DD-RSH-CAM gives Te vacancy in Mg2TeSe in Cm (site 2a at 0.67 0 0.53) (remark: further charges may be stable) a transition level above valence band (+2/0) of 2.12 eV, a transition level below conduction band (+2/0) of 1.63 eV, a transition level above valence band (0/-1) of 3.38 eV and a transition level below conduction band (0/-1) of 0.37 eV.
r2SCAN with HSE06 band edges gives O vacancy in Ag6W3O8(TeO3)4 in C2/c (site 8f at 0.21 0.06 0.34) (remark: further charges may be stable) a transition level above valence band (+2/0) of 1.59 eV and a transition level below conduction band (+2/0) of 2.29 eV.
HSE06 gives a Zr dopant on a Lu site in monoclinic Lu$_2$Ti$_4$O$_{11}$ in #15 (remark: further charges may be stable) a transition level above valence band (+1/0) of 4.15 eV and a transition level below conduction band (+1/0) of 0.66 eV.
DD-RSH-CAM predicts that a missing S atom in rhombohedral ordered Hg$_{0.5}$Cd$_{0.5}$Se$_{0.5}$S$_{0.5}$ in #160 (remark: further charges may be stable) has a transition level above valence band (+2/0) of 0.76 eV and a transition level below conduction band (+2/0) of 0.16 eV.
r2SCAN with HSE06 band edges predicts that a Si dopant on an As site in rooseveltite (BiAsO$_4$) (remark: further charges may be stable) has a transition level above valence band (0/-1) of 1.01 eV and a transition level below conduction band (0/-1) of 3.81 eV.
PBE0 gives B on Al's site next to S on N's site in wurtzite AlN in P63mc a transition level above valence band (+1/-1) of 5.50 eV.
HSE06 gives a Ti dopant on a Ta site in rhombohedral ordered LiTa$_{0.75}$Nb$_{0.25}$O$_3$ in #146 (Wyckoff position 3a (0, 0, 0.89)) (remark: further charges may be stable) a transition level above valence band (+3/-1) of 1.27 eV and a transition level below conduction band (+3/-1) of 3.92 eV.
HSE06 predicts that a Mg dopant on a Cu site in orthorhombic CuC$_2$N$_3$ in #63 has a transition level above valence band (+1/0) of 3.22 eV and a transition level below conduction band (+1/0) of 0.18 eV.
HSE06 predicts that Cl on O's site in amorphous Ga2O3 (mean over sites) (remark: this method failed its lab check; a learned potential made the glass; the carrier often lies away from the defect; often metastable) has a transition level above valence band (+1/-1) of 3.88 eV and a transition level below conduction band (+1/-1) of -0.12 eV.
r2SCAN with HSE06 band edges gives Ni on Zn's site in CdZnS2 in Pna21 a transition level above valence band (+1/0) of 0.56 eV, a transition level below conduction band (+1/0) of 2.12 eV, a transition level above valence band (0/-1) of 2.32 eV and a transition level below conduction band (0/-1) of 0.36 eV.
DD-RSH-CAM predicts that Li on Sr's site in SrMgSi in Pnma has a transition level above valence band (0/-1) of 0.00 eV and a transition level below conduction band (0/-1) of 0.27 eV.
HSE06 predicts that a missing O atom complexed with an Al dopant on a Si site in orthorhombic Si$_2$N$_2$O in #36 (remark: at or just beyond a band edge in HSE06) has a transition level above valence band (-1/-2) of 6.75 eV and a transition level below conduction band (-1/-2) of -0.14 eV.
DD-RSH-CAM gives a Te-on-F antisite in tetragonal Sr$_2$TeF$_2$ in #139 a transition level above valence band (+1/0) of 0.96 eV, a transition level below conduction band (+1/0) of 2.93 eV, a transition level above valence band (0/-1) of 1.12 eV and a transition level below conduction band (0/-1) of 2.77 eV.
r2SCAN with HSE06 band edges predicts that N on O's site in ilmenite-type MgSnO3 in R-3 has a transition level above valence band (+3/+2) of 1.19 eV, a transition level below conduction band (+3/+2) of 3.32 eV, a transition level above valence band (0/-1) of 2.84 eV and a transition level below conduction band (0/-1) of 1.68 eV.
HSE06 gives Y on Cd's site in CdIn4As4S in R3m a transition level above valence band (+1/0) of 0.47 eV and a transition level below conduction band (+1/0) of 0.00 eV.
HSE06 gives a La dopant on a Ca site in minrecordite (CaZn(CO$_3$)$_2$) a transition level above valence band (+1/-1) of 5.26 eV and a transition level below conduction band (+1/-1) of 0.92 eV.
HSE06 predicts that an O dopant on a P site in orthorhombic ZnSnP$_{14}$ in #62 (8d: 0.14, 0.05, 0.12) has a transition level above valence band (+1/-1) of 1.29 eV and a transition level below conduction band (+1/-1) of 0.59 eV.
DD-RSH-CAM predicts that Se vacancy in AgMg2InSe4 in I-42m (remark: further charges may be stable) has a transition level above valence band (+2/0) of 1.51 eV and a transition level below conduction band (+2/0) of 1.38 eV.
r2SCAN with HSE06 band edges gives Bi on Pb's site in PbZrO3 in Pbam (site 4h at 0.19 0.12 0.5) a transition level above valence band (+1/0) of 3.25 eV, a transition level below conduction band (+1/0) of 0.61 eV, a transition level above valence band (0/-1) of 3.28 eV, a transition level below conduction band (0/-1) of 0.58 eV, a transition level above valence band (-1/-3) of 3.34 eV and a transition level below conduction band (-1/-3) of 0.52 eV.
r2SCAN+rVV10 with HSE06 band edges gives interstitial In in ScInSe2 in R3m a transition level above valence band (0/-1) of 0.00 eV and a transition level below conduction band (0/-1) of 0.39 eV.
HSE06 gives In on Zn's site in Cu2ZnIn2S5 in Cm a transition level above valence band (+1/0) of 1.14 eV and a transition level below conduction band (+1/0) of 0.02 eV.
r2SCAN with HSE06 band edges predicts that a native Sc interstitial in half-Heusler ScAuSn in #216 (remark: further charges may be stable) has a transition level above valence band (+3/+2) of 0.14 eV, a transition level below conduction band (+3/+2) of 0.17 eV, a transition level above valence band (+2/+1) of 0.23 eV, a transition level below conduction band (+2/+1) of 0.07 eV, a transition level above valence band (+1/0) of 0.29 eV and a transition level below conduction band (+1/0) of 0.02 eV.
DD-RSH-CAM gives a C dopant on an O site in triclinic Te$_2$O$_3$F$_2$ in #2 (lattice site 2i, frac. coords [0.01, 0.87, 0.7]) (remark: further charges may be stable) a transition level above valence band (+1/-2) of 3.63 eV and a transition level below conduction band (+1/-2) of 2.20 eV.
r2SCAN with HSE06 band edges predicts that a missing As atom in monoclinic BeAs$_2$ in #15 (4e site (0, 0.07, 0.25)) (remark: further charges may be stable) has a transition level above valence band (+1/0) of 0.54 eV and a transition level below conduction band (+1/0) of 0.47 eV.
DD-RSH-CAM gives a missing Zn atom in tetragonal ordered Cd$_{0.5}$Zn$_{0.5}$GeP$_2$ in #82 (remark: further charges may be stable) a transition level above valence band (+2/+1) of 0.43 eV, a transition level below conduction band (+2/+1) of 1.49 eV, a transition level above valence band (+1/0) of 0.47 eV, a transition level below conduction band (+1/0) of 1.44 eV, a transition level above valence band (0/-2) of 0.55 eV and a transition level below conduction band (0/-2) of 1.37 eV.
HSE06 gives a native Al interstitial in orthorhombic ordered Ga$_{0.2}$Al$_{0.8}$P in #44 (remark: further charges may be stable) a transition level above valence band (+1/0) of 2.23 eV and a transition level below conduction band (+1/0) of 0.05 eV.
r2SCAN with HSE06 band edges gives a F dopant on a Se site in tetragonal Cu$_2$BeSiSe$_4$ in #121 a transition level above valence band (+1/-1) of 0.49 eV and a transition level below conduction band (+1/-1) of 1.21 eV.
HSE06 predicts that Zn vacancy in Hg3ZnS4 in P-43m has a transition level above valence band (+4/+2) of 0.53 eV, a transition level below conduction band (+4/+2) of 0.52 eV, a transition level above valence band (0/-2) of 0.71 eV and a transition level below conduction band (0/-2) of 0.33 eV.
r2SCAN+rVV10 with HSE06 band edges predicts that a Cl dopant on an O site in triclinic C$_{16}$H$_{12}$N$_2$O$_8$ in #2 (lattice site 2i, frac. coords [0.31, 0.17, 0.72]) has a transition level above valence band (+1/0) of 1.02 eV, a transition level below conduction band (+1/0) of 2.22 eV, a transition level above valence band (0/-1) of 3.10 eV and a transition level below conduction band (0/-1) of 0.14 eV.
HSE06 predicts that a N dopant on an O site in monoclinic ordered In$_{0.5}$Ga$_{1.5}$O$_3$ in #8 (Wyckoff position 2a (0.31, 0, 0.41)) (remark: The perfect crystal gains by a distortion that a defect or a carrier set off in another calculation, so it is probably unstable at 0 K, and these numbers are for the undistorted form) has a transition level above valence band (0/-1) of 1.01 eV and a transition level below conduction band (0/-1) of 2.34 eV.
HSE06 predicts that a missing Ba atom in orthorhombic Ba$_2$VN$_3$ in #64 (Wyck. 8f, x/a = 0, y/b = 0.06, z/c = 0.15) (remark: further charges may be stable) has a transition level above valence band (-1/-2) of 0.49 eV and a transition level below conduction band (-1/-2) of 1.92 eV.
HSE06 gives interstitial S in chalcopyrite AgGaS2 in I-42d a transition level above valence band (+1/0) of 0.42 eV and a transition level below conduction band (+1/0) of 1.83 eV.